HSE06 run on CaHfTeO₆ (space group No. 163) finished: computed bandgap = 4.99 eV